Computed values

Electrons in BaNiC2 [Amm2] was studied in r2SCAN with spin–orbit coupling (remark: The undoped crystal's own electrons and holes change the coefficient by 10 μV/K or more up to 10¹⁸ per cm³ at 300 K, up to 10¹⁹ at 600 K and up to 10²⁰ at 900 K, and the second set's often at heavier doping and lower temperature too. Those values hang on the gap, and on giving electrons and holes the same relaxation time. r2SCAN usually makes a gap too narrow. HSE06 gives these bands a gap of 0.77 eV), where its largest ratio of power factor to scattering time at room temperature equals 22 ×10¹⁰ W/(m K² s), its largest ratio of power factor to scattering time at 600 K equals 52 ×10¹⁰ W/(m K² s) and its largest ratio of power factor to scattering time at 900 K equals 81 ×10¹⁰ W/(m K² s).

Within HSE06 with spin–orbit coupling, monoclinic AuTeI [P2_1/c] is found to have a ni(600 K) of 3.4e+15 per cm³ and a ni(900 K) of 3e+17 per cm³.

Within HSE06 with spin–orbit coupling, cubic GeSi7 [P-43m] is found to have an intrinsic electrical conductivity divided by the relaxation time at 600 K of 0.00055 ×10¹⁸ per Ω m s and an intrinsic electrical conductivity divided by the relaxation time at 900 K of 0.025 ×10¹⁸ per Ω m s.

Within r2SCAN, orthorhombic V6MoFe intermetallic [Cmmm] is found to have a CIE L* of 81, a redness (a*) of 1, a CIE 1976 b* coordinate of 3 and a CIE 1976 a,b chroma of 3.

trigonal CGe8Si3 [P3m1] was studied in MS1, where its calculated band-gap energy equals 0.00 eV.

VSe2 [P63mc] (on the lattice of TaSe2) was studied in HSE06+D3(BJ), where its electronic DOS in a window of about ±0.4 eV centered on the Fermi energy equals 0.127 states/eV per atom, its spin polarisation in the vicinity of the Fermi level equals 48.11 % and its highest spin magnetic moment among all atomic sites equals 1.388 Bohr magnetons.

hexagonal La6FeAl2 intermetallic [P-62m] was studied in r2SCAN, where its formation energy from the elements equals -0.14 eV/atom.

monoclinic MgIn2Te2Se2 [C2] was studied in r2SCAN+rVV10 shifted to the HSE06 gap, where its refractive index approximately perpendicular to (001) at a wavelength of 589 nm equals 2.95, its nb(589 nm) equals 2.96 and its refractive index at 589 nm in a direction 6° from the a axis equals 3.14.